Simulation summary

Li4GaGe (P6/mmm); r2SCAN meta-GGA; volume of the unit cell (Z = 1) 88.74 Å³; volume per atom 14.79 Å³
Sr2RuH5 (P4/mmm); r2SCAN meta-GGA; volume of the conventional unit cell 108.0 Å³; number of formula units Z 1
delta-tungsten mononitride; DFT (PBE); unit-cell volume 20.82 Å³; number of atoms in the cell 2
Y2CuZnAs2O2 (P-4m2); HSE06 hybrid DFT; volume of the conventional unit cell 135.2 Å³; number of atoms in the cell 8; volume per atom 16.90 Å³
FeMnY₃Sb₃O₁₄ (R3̄m); PET-OMat-S (machine-learned potential); cell volume V (hexagonal axes, 66 atoms) 839.1 Å³; volume per atom 12.71 Å³
L21 AlRu₂Nb; DFT (PBE); cell volume (Z = 4) 236.3 Å³
Ba2CoAuN2 (Pmmm); DFT (PBEsol); unit-cell volume (6 atoms) 117.0 Å³; volume per atom 19.51 Å³
Pd₉SrGe₂ (I4₁/amd); r2SCAN meta-GGA; conventional cell volume 802.6 Å³; number of atoms in the cell 48